Computed values

- Rb3Eu(BO3)2 (Pnnm, no. 58): HSE06 calculated energy band gap 2.5 eV
- CdSn4S2Te3 (I4/mmm, no. 139), at the lattice parameters of PbSn4S2Te3: HSEsol calculated energy band gap 0.0 eV
- Mg2Cd2HgSe5 (Imm2, no. 44): HSE06 calculated energy band gap 1.9 eV
- BaAg2SiS3Se (Cm): mBEEF calculated energy band gap 1.4 eV
- BaLaInO4 (P21/c): HSE06 calculated energy band gap 4.2 eV
- Rb2AgBiBr6 (Fm-3m, no. 225), +1% [111] uniaxial strain: HSE06@PBE calculated energy band gap 2.1 eV
- cubic Laves phase LuAl2 (Fd-3m, no. 227): r²SCAN calculated energy band gap 0.0 eV; vs expt.: band gap 0 eV (C15 (Cu2Mg type), a metal, no gap)
- C12H8CuN2O4 (C2/c, no. 15): HSE06 calculated energy band gap 4.0 eV